First-principles data

r²SCAN+U+rVV10 predicts that MnTl2BrCl3 (Immm) has a distance to the convex hull of 64 meV atom⁻¹, a ρ_calc of 5.28 g/cm^3 and a formation enthalpy with spin-orbit coupling of -1.211 eV atom⁻¹.